[DFT (r2SCAN)] ScPtGa2 [Cmcm]: theoretical band gap with spin-orbit coupling = 0.00 eV